Computed values

We ran r²SCAN+U+rVV10 on CrKCs2Br6 in Fm-3m and found that its volume per atom is 34.5 Å³ per atom.
We ran r²SCAN+U+rVV10 on FeSrTl2Cl6 in P2_1/c and found that its E_above_hull is 45 meV per atom, its mass density is 4.62 g/cm3 and its formation energy with SOC is -1.625 eV per atom.
We ran LDA on Al2B2P3N in P3m1 and found that its enthalpy of formation is -0.55 eV per atom.
We ran r2SCAN on Al2K2Se3S in Pm (lattice parameters set to Rb2Al2Se3S values) and found that its median photon energy of the optical transitions is 6.979 eV.
When PtIr3V2 in Cmmm is calculated with r2SCAN, the V 3d partial density of states at the Fermi level per eV per V atom is 0.89, the Ir 5d partial density of states at the Fermi level per eV per Ir atom is 0.44 and the Pt 5d partial density of states at the Fermi level per eV per Pt atom is 0.34.
When InVP2O8 in C2/m is calculated with r²SCAN+U (remark: without LO-TO splitting), the highest-frequency Γ mode without LO–TO splitting is 1153 1/cm.
When Sc3Zr3IrTe2 in P-62m is calculated with r2SCAN, the L* (CIELAB colour) is 79, the a* coordinate in CIELAB color space is -2, the CIELAB b* is 7 and the metric chroma C*ab is 7.
When Fd-3m Ge(100) on C2/m Al2O3(100) is calculated with r²SCAN+rVV10 with HSE06 band edges, the valence-band offset (Ge minus Al2O3) is 3.10 eV and the conduction-band offset (Ge minus Al2O3) is -2.86 eV. Experimentally, the interface of Ge with Al2O3 has a conduction band offset of 2.1 eV (Al2O3's edge is the higher, film, oxide grown by ALD, internal photoemission).
We ran r2SCAN on PtPd4Y in C2/m and found that its bulk modulus K is 159 GPa.
When interstitial F in α-calcium pentafluoroaluminate (at the defect's most favorable μ limit) is calculated with r²SCAN with HSE06 band edges, the defect formation enthalpy with the Fermi energy at midgap is -0.02 eV.
We ran r2SCAN on Zn4Pd4Y3 in Immm and found that its elastic stiffness constant C11 is 138 GPa, its elastic stiffness constant C12 is 97.4 GPa, its elastic stiffness constant C13 is 79.4 GPa, its elastic stiffness constant C22 is 128 GPa, its elastic stiffness constant C23 is 75.5 GPa and its elastic stiffness constant C33 is 151 GPa.
When an O-site vacancy in Hf3GeO8 in I-42m (Wyckoff 8i, x = 0.21, y = 0.21, z = 0.41, growth conditions giving the defect its lowest formation energy) is calculated with r²SCAN with HSE06 band edges, the defect formation enthalpy with the Fermi energy at midgap is 1.49 eV.
When SrLi2Na2P2(11-20) in R-3m (film 4.4 angstroms in thickness) is calculated with SCAN+rVV10 (remark: doubtful: it includes the strain energy of another functional's geometry), the surface formation energy is 0.67 J m⁻².
We ran r2SCAN on SnGa2AuBa in I4mm and found that its Drude plasma frequency is 4.76 eV, its RMS Fermi velocity is 7.39 ×10⁵ m/s, its electrical resistivity times electron MFP is 17.2 ×10⁻¹⁶ Ω m², its minimum plasma energy ħω_p is 3.51 eV, its highest plasma frequency ωp in any direction is 5.27 eV and its ρ0λ along the best axis is 14.0 ×10⁻¹⁶ Ω m².
We ran r²SCAN+rVV10 on AuF2 in Immm and found that its vibrational free energy at 50 K is 39 meV per atom, its vibrational free energy at 100 K is 34 meV per atom, its vibrational free energy at 200 K is 16 meV per atom, its vibrational free energy at 298 K is -12 meV per atom, its vibrational free energy at 600 K is -140 meV per atom and its vibrational free energy at 1000 K is -368 meV per atom.
We ran r2SCAN on MnTlAs3S6(10-10) in P31c (outermost layer a half-occupied layer of S, subsurface S, As, Tl, As, S, 2 S, As, S, 2 Mn, S, As, 2 S, S, As, Tl, As, S, 2 S and S) and found that its direction-averaged surface stress (tensile positive) is 0.1 N/m.
When a GaSb/CdxMg1−xSe (x = 0.625) heterostructure (substrate: GaSb(110)) is calculated with HSE06 + spin-orbit coupling (remark: this method failed a lab check: barrier for electrons), the conduction-band offset (Cd0.625Mg0.375Se minus GaSb) is -0.409 eV.
We ran r2SCAN on La4Ag3Au in Pm and found that its volume-normalized absorption cross section of a small nanosphere in water (400–700 nm) is 27 μm²/μm³ and its volume-normalized absorption cross section of a small nanosphere in water (700–1350 nm) is 5.2 μm²/μm³.
When Al4AuLa in Cmcm is calculated with r2SCAN, the elastic stiffness constant C44 is 51.8 GPa, the elastic stiffness constant C55 is 69.2 GPa and the elastic stiffness constant C66 is 47.3 GPa.
We ran r2SCAN on boron carbide (B13C2) and found that its Drude plasma frequency is 3.24 eV, its RMS Fermi velocity is 3.73 ×10⁵ m/s, its electrical resistivity times electron MFP is 18.6 ×10⁻¹⁶ Ω m², its minimum plasma energy ħω_p is 2.69 eV, its highest plasma frequency ωp in any direction is 4.11 eV and its ρ0λ along the best axis is 13.1 ×10⁻¹⁶ Ω m².
When C9S in C2/m is calculated with derived from diffusion Monte Carlo on cohesion (with LDA's fixed nodes) and from the RPA on formation and cohesion (on r²SCAN's orbitals), the RPA underestimation of the cohesive energy is 0.49 eV per atom.
When Nb3N2 in R-3c is calculated with PET-MAD-S 1.6 (machine-learned potential), the second-order elastic constant C44 is 139.7 GPa, the ν_VRH is 0.290, the vL (polycrystal) is 6.769 km/s, the vt (polycrystal) is 3.682 km/s and the elastic Debye temperature θD is 526.9 K.
When Ta replacing Mo in 3R-molybdenum disulfide (at the defect's most favorable μ limit) is calculated with r²SCAN+rVV10 with HSE06 band edges, the charge-state 0 formation energy (EF at the VB maximum) is 0.17 eV and the charge-state -1 formation energy (EF at the VB maximum) is 0.25 eV.
We ran r²SCAN+rVV10 on AgLiF4(110) in Cmc2_1 and found that its depth of the valence band maximum below the vacuum level in semilocal DFT is 9.09 eV and its surface electron affinity (semilocal DFT) is 7.17 eV.
We ran MACE-MPA-0 (machine-learned potential) on MoZrN in P4/nmm (at 8 GPa) and found that its minimum optical phonon frequency ω_min at the Γ point (imaginary modes negative) is 134.0 1/cm.
When the tetragonal Cu2ZnGeS4 (110)/cubic CdS (110) interface is calculated with r²SCAN+rVV10, the separation work is 0.84 J m⁻², the minimum interfacial distance is 2.17 Å and the interfacial dipole is -0.15 eV.
When Ti7Ge in Pm-3 (lattice parameters set to V7Ge values) is calculated with r2SCAN, the mean density of states in a window of roughly ±0.2 eV centred on EF is 1.314 states/eV per atom.
We ran r2SCAN on HgZnCd4S6 in Cm (remark: doubtful: the k-mesh, or the interpolation on it, may be too coarse) and found that its reflectance at 589 nm is 19.74 % and its index of refraction at 589 nm is 2.574.
We ran r2SCAN on Na2S2O5 in P2_1/c and found that its enthalpy of formation is -1.64 eV per atom. Measurements on Na2S2O5 (P21/c) find a formation enthalpy of -1460.7 kJ/mol (298 K).
When Ag4Sb3Te8 in C2/m is calculated with r²SCAN+rVV10, the enthalpy of formation is -0.03 eV per atom.
When Mg replacing Al in MoAl2O6 in P4_2/mnm is calculated with HSE06 (remark: further charges may be stable), the transition level ε(0/-1) measured from the VBM is 0.35 eV and the transition level ε(0/-1) measured down from the CBM is 1.86 eV.
When cobalt dioxide in C2/m is calculated with r²SCAN+U+rVV10 shifted to the HSE06 gap, the calculated onset energy in excess of the band gap Eg is 0.66 eV, the direct optical absorption onset E_onset at 10 μm⁻¹ is 2.89 eV, the direct optical absorption coefficient α at λ = 589 nm is 0.00 per μm and the ideal solar cell efficiency for a 0.5 μm thick absorber with direct absorption only is 4.9 %.